Q: What does r2SCAN+rVV10 give for Br1 Hf1 S1 (space group Pmmn, No. 59)?
A: The bulk modulus B is 39 GPa.